DFT results

Task: estimate the r2SCAN result for CrFe3Ni12 [P4/mmm].
Answer: bulk resistivity times mean free path along the axis where the product is largest 15.9 ×10⁻¹⁶ Ω m² and degree of transport spin polarisation 33 %

Q: What does r2SCAN give for Cu2Ni6Pt [C2/m]?
A: The bulk resistivity times mean free path along the axis where the product is largest is 10.6 ×10⁻¹⁶ Ω m² and the degree of transport spin polarisation is 62 %.

Task: estimate the r2SCAN result for Sc2SeZn [Cmcm].
Answer: bulk resistivity times mean free path along the axis where the product is largest 23.6 ×10⁻¹⁶ Ω m²

Task: estimate the r²SCAN+rVV10 result for NdTe2 [P4/nmm].
Answer: bulk resistivity times mean free path along the axis where the product is largest 890 ×10⁻¹⁶ Ω m²